According to HSE06 hybrid DFT, cubic Ca₄B₆O₁₃ in I-43m has a magnetization M of 0.0 μB/atom.
At the r2SCAN with HSE06 band edges level, F on Te's site in CoGeTe in Pbca (in the growth that favours it most) shows a defect formation energy at the valence band maximum (q = +1) of 2.03 eV, a defect formation energy at the valence band maximum (q = 0) of 2.25 eV and a defect formation energy at the valence band maximum (q = -1) of 3.22 eV.
According to r2SCAN+rVV10, trigonal Ca₃Cu₂Zn₂Bi₄ in P-3m1 has a DOS at E_F with SOC of 0.03 per eV per atom.
At the r2SCAN+U level, cubic Sr₂FeAlO₆ in Fm-3m shows a Fe 3d orbital occupancy per atom of 5.6, a centroid of the occupied Fe 3d PDOS (E_F = 0) of -5.93 eV, an Al 3p orbital occupancy per atom of 0.6, a centroid of the occupied Al 3p PDOS (E_F = 0) of -4.41 eV, an O 2p orbital occupancy per atom of 5.1 and a centroid of the occupied O 2p PDOS (E_F = 0) of -2.53 eV.
According to r2SCAN meta-GGA, monoclinic FrF₄ in P2₁/c has an energy above the convex hull of 9 meV per atom, a mass per unit volume of 4.61 g/cm³ and a formation energy with SOC of -1.221 eV per atom.
At the r2SCAN+rVV10 level, monoclinic PbInSe₂ in Cm shows an energy above the convex hull of 46 meV per atom, a cohesion energy of 3.40 eV per atom, a mass per unit volume of 6.79 g/cm³ and a formation energy with SOC of -0.572 eV per atom.
At the r2SCAN+rVV10 level, monoclinic MgAsS₂Br in C2/m shows a calculated smallest valence-to-conduction band separation at the same k-point of 1.60 eV.
At the r2SCAN+rVV10 with HSE06 band edges level, antisite As on the Al sublattice in cubic ordered In₀.₈₇₅Al₀.₁₂₅As in F-43m (defect formation energy minimized over growth conditions) (remark: further charges may be stable) shows a formation energy for E_F in the middle of the band gap of 1.10 eV.
According to r2SCAN meta-GGA, tetragonal RaMn₂P₂ in I4/mmm has an atomic volume of 22 Å3/atom.
According to r2SCAN with HSE06 band edges, F replacing O in monoclinic SrSnV₂O₈ in C2/c (8f site at (0.04, 0.28, 0.09), most favorable growth conditions for the defect) has a defect formation energy at the valence band maximum (q = +1) of -2.12 eV and a defect formation energy at the valence band maximum (q = 0) of 1.24 eV.
According to r2SCAN+rVV10, triclinic AuSb₂F₁₂ in P-1 has an elastic modulus c11 of 28.5 GPa, an elastic modulus c12 of 11.4 GPa, an elastic modulus c13 of 16.2 GPa, an elastic modulus c22 of 44.9 GPa, an elastic modulus c23 of 17.3 GPa and an elastic modulus c33 of 41.1 GPa.
According to r2SCAN meta-GGA, orthorhombic Ca₂Rh₄Sn₃ in Cmce has a R at λ = 450 nm of 49 %, a R at λ = 550 nm of 55 %, a R at λ = 633 nm of 59 % and a R at λ = 650 nm of 60 %.